Ni2B3 (P63/mmc) / r²SCAN+rVV10 / density of states within about 0.2 eV of the Fermi level: 0.382 states/eV per atom
Sc3YO6 (P21/m), vacancy on the Sc sublattice (V_Sc), Wyckoff 2e, x = 0.45, y = 0.25, z = 0.33 / r²SCAN with HSE06 band edges (remark: further charges may be stable) / emission width at 300 K (electron capture at charge -2): 0.67 eV
Al3SmPb2O8 (Pn-3m) / r²SCAN (remark: without LO-TO splitting) / highest zone-center phonon frequency: 985 cm-1
CsMnCl3·2H2O (Pcca) / r²SCAN+U / mean phonon frequency (Cs): 49 cm-1 / mean phonon frequency (Mn): 157 cm-1 / mean phonon frequency (O): 378 cm-1 / mean phonon frequency (H): 1654 cm-1 / mean phonon frequency (Cl): 142 cm-1
UOICl (R3m) / r²SCAN+rVV10 / mean Bader basin volume (U): 18.0 Å³ / mean Bader basin volume (O): 11.6 Å³ / mean Bader basin volume (I): 39.7 Å³ / mean Bader basin volume (Cl): 29.2 Å³
NiMnO3H (Cmc21) / r²SCAN+U / volume: 9.2 Å³/atom
Sn2PdCa8 (C2/m) / r²SCAN / mean Bader basin volume (Ca): 18.9 Å³ / mean Bader basin volume (Pd): 67.8 Å³ / mean Bader basin volume (Sn): 63.0 Å³
Ta3Sb(PO4)6 (R3), holes / HSE06+SOC (remark: The holes are so heavy that they may hop rather than move in bands, which the calculation assumes) / Seebeck coefficient at 600 K (doping 1e+18 per cm³): 722 μV/K / Seebeck coefficient at 600 K (doping 1e+19 per cm³): 523 μV/K / Seebeck coefficient at 600 K (doping 1e+20 per cm³): 323 μV/K / Seebeck coefficient at 600 K (doping 1e+21 per cm³): 104 μV/K